## U3TiGe5 in P63/mcm
DFT (r2SCAN) results
V/N: 20.3 Å3/atom